Computed values

r²SCAN+U+rVV10 predicts that tetragonal Sn<sub>2</sub>VO<sub>6</sub> (P4<sub>2</sub>/mnm) has a unit cell volume (18 atoms) of 202.3 Å³. PBE+U gives monoclinic Mg<sub>2</sub>Cr<sub>3</sub>CoO<sub>8</sub> (C2/m) a unit cell volume of 295.7 Å³ and a number of atoms in the cell of 28.